Q: What does SevenNet-l3i5 (machine-learned potential) give for KNaSrCaI6 in R3 (-1% uniaxial strain along [11-20])?
A: The volume is 45.0 Å³ per atom.

Task: estimate the DFT-PBEsol result for GeSi5 in P3m1 (at 0.5 GPa).
Answer: volume 20.3 Å³ per atom

Q: What does DFT-r2SCAN give for HfZrO4 (HZO) in P-1?
A: The volume is 11.7 Å³ per atom.

Q: What does DFT-r2SCAN give for Sc2Co4Ga3 in Cmce?
A: The volume is 14.4 Å³ per atom.

Q: What does DFT-r2SCAN give for Ni5AuAl4 in P4/mmm?
A: The volume is 12.2 Å³ per atom.

Task: estimate the DFT-r2SCAN result for Ca2Pt5Be4 in Fmmm.
Answer: volume 15.7 Å³ per atom

Q: What does DFT-PBEsol give for Sb2B3P4As in R3m?
A: The volume is 17.0 Å³ per atom.

Q: What does DFT-PBEsol give for Pd3Cu in Pmm2?
A: The volume is 13.9 Å³ per atom.